Computed values

HfP2ScTi2 (space group P4mm) by PBEsol+DMFT -> electronic heat capacity coefficient γ 8.274 mJ/(mol K²)
FeGa2Si (space group P63/mmc) by PBEsol+DMFT -> electronic heat capacity coefficient γ 4.868 mJ/(mol K²)
AuCa2In4Ni (space group Amm2) by PBEsol+DMFT -> electronic heat capacity coefficient γ 7.624 mJ/(mol K²)
C3La2Mo2 (space group C2/m) by PBEsol+DMFT -> electronic heat capacity coefficient γ 4.907 mJ/(mol K²)
Al2CoPt (space group P21) by PBEsol+DMFT -> electronic heat capacity coefficient γ 12.216 mJ/(mol K²)
AuNi2Pd9 (space group P4/mmm) by PBEsol+DMFT -> electronic heat capacity coefficient γ 47.80 mJ/(mol K²)
Ni3Zn (space group Pm-3m) by PBEsol+DMFT -> electronic heat capacity coefficient γ 34.952 mJ/(mol K²)
Bi2O8RuTi (space group Amm2) by PBEsol+DMFT -> electronic heat capacity coefficient γ 12.62 mJ/(mol K²)